DFT results

HSE gives PtCo2Ni2Al5 in R3m (remark: doubtful) a net moment of 0.35 μB/atom.
r2SCAN+rVV10 predicts that Ag3CuCl4 in Pmn21 has a net moment of 0.00 μB/atom.
r²SCAN predicts that ZnMnN2 in P1 has a net moment of 0.00 μB/atom.
HSE gives CsDyO2 in R-3m a net moment of 1.25 μB/atom.
r²SCAN predicts that HfPd6Pb in P4/mmm has a net moment of 0.00 μB/atom.
r2SCAN+rVV10 gives Ba2U(SH)S4 in Cmc21 a net moment of 0.00 μB/atom.
r²SCAN gives SrMgAl4C4 in P2/m a net moment of 0.00 μB/atom.
r²SCAN predicts that a (11-20) slab of PdNiF2 in R-3m (4.3 Å thick film) has a net moment of 0.50 μB/atom.